Computed values

1. Bi(HSeO$_{3}$)(SeO$_{3}$) in #9, conduction electrons: HSE06 + spin-orbit coupling highest power factor over relaxation time (300 K) 7.5 ×10¹⁰ W/(m K² s), highest power factor over relaxation time (600 K) 14 ×10¹⁰ W/(m K² s), highest power factor over relaxation time (900 K) 19 ×10¹⁰ W/(m K² s)
2. Ba$_{3}$Ga$_{2}$O$_{6}$ in #139, conduction electrons: r²SCAN + spin-orbit coupling highest power factor over relaxation time (300 K) 3.3 ×10¹⁰ W/(m K² s), highest power factor over relaxation time (600 K) 8.7 ×10¹⁰ W/(m K² s), highest power factor over relaxation time (900 K) 14 ×10¹⁰ W/(m K² s)
3. AgHfF$_{5}$ in #71, p-type carriers: HSE06 + spin-orbit coupling highest power factor over relaxation time (300 K) 25 ×10¹⁰ W/(m K² s), highest power factor over relaxation time (600 K) 30 ×10¹⁰ W/(m K² s), highest power factor over relaxation time (900 K) 27 ×10¹⁰ W/(m K² s)
4. NbSeBr$_{3}$ in #13, p-type carriers: r²SCAN + spin-orbit coupling (remark: The undoped crystal's own electrons and holes change the coefficient by 10 μV/K or more up to 10¹⁹ per cm³ at 900 K, and the second set's often at heavier doping and lower temperature too. Those values hang on the gap, and on giving electrons and holes the same relaxation time. r2SCAN usually makes a gap too narrow. HSE06 gives these bands a gap of 1.68 eV) highest power factor over relaxation time (300 K) 4.8 ×10¹⁰ W/(m K² s), highest power factor over relaxation time (600 K) 6.9 ×10¹⁰ W/(m K² s), highest power factor over relaxation time (900 K) 6.3 ×10¹⁰ W/(m K² s)
5. CuMgVO$_{4}$ in #63, p-type carriers: HSE06 + spin-orbit coupling highest power factor over relaxation time (300 K) 30 ×10¹⁰ W/(m K² s), highest power factor over relaxation time (600 K) 45 ×10¹⁰ W/(m K² s), highest power factor over relaxation time (900 K) 48 ×10¹⁰ W/(m K² s)
6. BaCd2Ge2 in I4/mmm, electrons: r²SCAN + spin-orbit coupling (remark: The undoped crystal's own electrons and holes change the coefficient by 10 μV/K or more up to 10²¹ per cm³ at 300 K, up to 10²¹ at 600 K and up to 10²¹ at 900 K, and the second set's often at heavier doping and lower temperature too. Those values, of which some even have their sign reversed, hang on the overlap, and on giving electrons and holes the same relaxation time. r2SCAN can close a real gap) highest power factor over relaxation time (300 K) 5.7 ×10¹⁰ W/(m K² s), highest power factor over relaxation time (600 K) 15 ×10¹⁰ W/(m K² s), highest power factor over relaxation time (900 K) 21 ×10¹⁰ W/(m K² s)
7. Li$_{3}$AuO$_{3}$ in #136, conduction electrons: HSE06 + spin-orbit coupling highest power factor over relaxation time (300 K) 12 ×10¹⁰ W/(m K² s), highest power factor over relaxation time (600 K) 20 ×10¹⁰ W/(m K² s), highest power factor over relaxation time (900 K) 22 ×10¹⁰ W/(m K² s)
8. MgTiN$_{2}$ in #166, p-type carriers: HSE06 + spin-orbit coupling highest power factor over relaxation time (with a coefficient of at least 100 microvolt per K, 300 K) 8.7 ×10¹⁰ W/(m K² s), highest power factor over relaxation time (with a coefficient of at least 100 microvolt per K, 600 K) 32 ×10¹⁰ W/(m K² s)
9. Sb$_{3}$AsS$_{6}$ in #26, p-type carriers: HSE06 + spin-orbit coupling highest power factor over relaxation time (300 K) 10 ×10¹⁰ W/(m K² s), highest power factor over relaxation time (600 K) 18 ×10¹⁰ W/(m K² s), highest power factor over relaxation time (900 K) 29 ×10¹⁰ W/(m K² s)
10. CdZn$_{4}$Se$_{5}$ in #119, conduction electrons: r²SCAN + spin-orbit coupling highest power factor over relaxation time (300 K) 1.4 ×10¹⁰ W/(m K² s), highest power factor over relaxation time (600 K) 3.8 ×10¹⁰ W/(m K² s), highest power factor over relaxation time (900 K) 6.8 ×10¹⁰ W/(m K² s)
11. double perovskite Ca$_{2}$ScSbO$_{6}$, conduction electrons: r²SCAN + spin-orbit coupling highest power factor over relaxation time (300 K) 9.2 ×10¹⁰ W/(m K² s), highest power factor over relaxation time (600 K) 28 ×10¹⁰ W/(m K² s), highest power factor over relaxation time (900 K) 47 ×10¹⁰ W/(m K² s)
12. anti-K2NiF4-type Ca$_{4}$As$_{2}$O, conduction electrons: HSE06 + spin-orbit coupling highest power factor over relaxation time (with a coefficient of at least 100 microvolt per K, 900 K) 12 ×10¹⁰ W/(m K² s)